Calculated properties

Ge$_{3}$Se$_{2}$Br$_{2}$ (Cm) was studied in r²SCAN+rVV10, where its unit cell volume equals 372.1 Å³ and its number of formula units Z equals 2. Within r²SCAN, MnP-type tungsten phosphide is found to have a unit cell volume (8 atoms) of 116.4 Å³. marcasite-type osmium diphosphide was studied in PBE, where its unit cell volume equals 89.76 Å³ and its number of atoms in the cell equals 6. Hg3S2Se (Cm) was studied in PBEsol, where its unit cell volume equals 635.3 Å³ and its number of formula units Z equals 4. CdS (cadmium(II) sulfide) (P6$_{3}$/mmc) was studied in r²SCAN+rVV10, where its unit cell volume (Z = 4) equals 161.7 Å³. NiRhO$_{3}$ (R$\bar{3}$) was studied in r²SCAN, where its unit cell volume (hexagonal axes, 30 atoms) equals 296.7 Å³. Within PBEsol, Al4Bi3Sb (I4mm) is found to have a unit cell volume of 439.9 Å³, a number of atoms in the cell of 16 and a volume per atom of 27.49 Å³. Sm$_{2}$Te$_{2}$S (Cmcm) was studied in r²SCAN+rVV10, where its unit cell volume equals 594.0 Å³ and its number of formula units Z equals 4. Ag$_{2}$GeSTe$_{2}$ (P3m1) was studied in HSE06, where its unit cell volume (Z = 1) equals 136.2 Å³. Within PBEsol, Hf$_{2}$Zn (I4/mmm) is found to have a unit cell volume (6 atoms) of 114.1 Å³. Within PBE, CeIr5 (F-43m) is found to have a unit cell volume (24 atoms) of 411.4 Å³ and a volume per atom of 17.14 Å³. Within r²SCAN, Lu$_{3}$MnFeSb$_{3}$O$_{14}$ (R$\bar{3}$m) (remark: not the ground state) is found to have a unit cell volume (hexagonal axes) of 797.3 Å³ and a number of formula units Z of 3.